DFT results

orthorhombic Yb2O2(CO3) (space group Cmcm) by r2SCAN meta-GGA -> m*_DOS (electrons) 12 m_0, effective density of states in the conduction band at 300 K 1e+21 cm⁻³, separation between the lowest conduction band and the next one of the same spin 0.01 eV, effective mass (holes) 8.8 m_0, valence band DOS mass 5.2 m_0, valence-band effective DOS at 300 K 3e+20 cm⁻³
orthorhombic TiNiZn (space group Cmcm) by r2SCAN meta-GGA -> mean atoms-in-molecules (AIM) charge on Ti 1.39 e, mean atoms-in-molecules (AIM) charge on Ni -1.13 e, mean atoms-in-molecules (AIM) charge on Zn -0.26 e
orthorhombic BaZnOSe (space group Cmcm) by r2SCAN meta-GGA -> first-neighbor distance r(Zn–O) 1.98 Å, first-neighbor distance r(Zn–Se) 2.44 Å, first-neighbor distance r(Ba–O) 2.90 Å
monoclinic FeSb3(PO4)4 (space group Pm) by r²SCAN+U -> mean atoms-in-molecules (AIM) charge on Fe 2.02 e, mean atoms-in-molecules (AIM) charge on Sb 2.14 e, mean atoms-in-molecules (AIM) charge on P 3.87 e, mean atoms-in-molecules (AIM) charge on O -1.50 e
orthorhombic CoAl3 (space group Cmcm) by DFT (PBEsol) (remark: without LO-TO splitting) -> highest Γ-point phonon frequency 424 1/cm
Sn(OH)Br (space group R3m) by r²SCAN+rVV10 -> cell volume per atom 20 Å³ per atom
monoclinic KMn3AlO8 (space group Cm) by HSE06 hybrid DFT -> calculated Eg 3.3 eV
rock-salt ZnO, Nb incorporated on the Zn sublattice (Nb_Zn), site fraction 1/16 by DFT (PBEsol) (remark: doubtful: the moment doesn't fit the electron count, so bands are partly filled on this k-mesh) -> total magnetic moment per cell 2.037 Bohr magnetons, highest spin magnetic moment among all atomic sites 1.146 Bohr magnetons
HfNbC (space group Pmn21) by r2SCAN meta-GGA (remark: doubtful) -> electrical resistivity at 300 K 31 micro-ohm cm
CaInAl (space group P-6m2) by r2SCAN meta-GGA -> bare Drude plasma energy 5.64 eV, smallest principal value of unscreened ħω_p 4.93 eV, energy of the lowest plasmon mode 12.24 eV, plasmonic quality factor −ε1/ε2 at 633 nm 0.30, absorptance averaged over the solar spectrum in the opaque limit 37 %, T_vis of a 10 nm film 23 %
La8Ge5Sb (space group I-4), neutral La vacancy (3-fold site), 28-atom cell, from the pure elements by DFT (PBEsol) -> energy of formation 2.9 eV
tetragonal Bi2ScO4Cl (space group P4/mmm) by r2SCAN meta-GGA -> ΔEf -2.1 eV/atom
Ag2PTeSe4 (space group P1) by r²SCAN+rVV10 -> Fermi-level density of states g(EF) in the presence of SOC 0.11 per eV per atom
tetragonal Sc3Ru5Si2 (space group P4/mbm) by r2SCAN meta-GGA -> reflectance dip wavelength 670 nm, reflectance at the dip minimum 40 %
orthorhombic perovskite CdHfO3 by r²SCAN+U, scaled to measurement -> photoluminescence (PL) emission energy of divalent manganese from r2SCAN with a Hubbard U correction 1.96 eV
Bi2Sn2O7 (space group Cc) by r2SCAN meta-GGA -> calculated band gap of the nonpolar reference structure 3.09 eV